Q: What does Boltzmann equation in r²SCAN give for Mg2Ta2V2O9 [P-3c1] (temperature: 300) (remark: without scattering by spins)?
A: The mean lattice thermal conductivity in r2SCAN at 300 K is 7.2 W/(m K), the lattice thermal conductivity in its worst direction at 300 K by the Boltzmann equation in r2SCAN is 7.19 W/(m K) and the ratio of the best direction's lattice thermal conductivity to the worst's at 300 K by the Boltzmann equation in r2SCAN is 1.02.

Task: estimate the Boltzmann equation in r²SCAN result for Be5Te3Se2 [No. 5] (temperature: 300).
Answer: mean lattice thermal conductivity in r2SCAN at 300 K 35.7 W/(m K), lattice thermal conductivity in its worst direction at 300 K by the Boltzmann equation in r2SCAN 34.31 W/(m K), ratio of the best direction's lattice thermal conductivity to the worst's at 300 K by the Boltzmann equation in r2SCAN 1.10, mean width of the phonons, as a share of their frequency, at 300 K by the Boltzmann equation in r2SCAN 0.28 % and share of the lattice thermal conductivity that is tunnelling between modes at 300 K by the Boltzmann equation in r2SCAN 0.29 %

Task: estimate the Boltzmann equation in r²SCAN result for Ge2IrO6 [P42/mnm] (temperature: 300) (remark: without scattering by spins).
Answer: mean lattice thermal conductivity in r2SCAN at 300 K 32.9 W/(m K), lattice thermal conductivity in its worst direction at 300 K by the Boltzmann equation in r2SCAN 30.03 W/(m K) and ratio of the best direction's lattice thermal conductivity to the worst's at 300 K by the Boltzmann equation in r2SCAN 1.28